Within r²SCAN, Y3Rh4Zn (P4/mmm) is found to have a mean atomic volume of 18.2 A^3/atom.
PrPd2O4 (I41/a) was studied in r²SCAN, where its mean Pr Bader volume equals 16.1 Å^3, its mean Pd Bader volume equals 13.9 Å^3 and its mean O Bader volume equals 11.3 Å^3.
HfPt5 (Cmmm) was studied in r²SCAN, where its bulk modulus K equals 248 GPa.
Within r²SCAN, MgZr2O5 (Cmcm) (at 300 K) is found to have a grain-interior phonon thermal conductivity parallel to a at 100 nm grain size of 6.2 W/(m·K), a grain-interior phonon thermal conductivity parallel to b at 100 nm grain size of 4.5 W/(m·K) and a c-axis lattice thermal conductivity of a single 100 nm grain of 4.6 W/(m·K).
Within HSE06+D3, Mg3VS4 (Pm-3m) is found to have a formation enthalpy of -1.67 eV atom⁻¹.
Within r²SCAN+rVV10, K3SrIn3I8 (R-3m) is found to have a band center ε_5p − E_VBM of occupied I states of -1.83 eV.
TiIr3Al2 (P-3m1) was studied in r²SCAN (remark: the magnetic order is undecided), where its net magnetization equals 0.16 μB/atom.
ordered AlAs0.25Sb0.75 (P3m1) (+3% uniaxial strain along [0001]) was studied in r²SCAN, where its lowest q = 0 optical phonon frequency ν_opt (minus sign if imaginary) equals 45.94 cm^-1, its lattice thermal conductivity (κxx + κyy + κzz)/3 at 300 K equals 34.70 W/(m·K), its lattice thermal conductivity perpendicular to the c axis at 300 K equals 38.17 W/(m·K), its c-axis lattice thermal conductivity at 300 K equals 27.75 W/(m·K) and its direction-averaged lattice contribution to the thermal conductivity at 300 K with every element isotopically pure equals 35.87 W/(m·K).